First-principles data

When O12Ti2W3 [Pbcn] is calculated with PBEsol, the unit cell volume (68 atoms) is 1173 Å³ and the volume per atom is 17.25 Å³.
We ran PBE on IrO4Sn [Cmmm] and found that its conventional cell volume (12 atoms) is 142.9 Å³ and its volume per atom is 11.91 Å³.